Calculations on KAu3Tl4 in P4/mmm with DFT-r2SCAN yield a volume of the unit cell of 223.8 Å³, a number of atoms in the cell of 8 and a volume per atom of 27.97 Å³.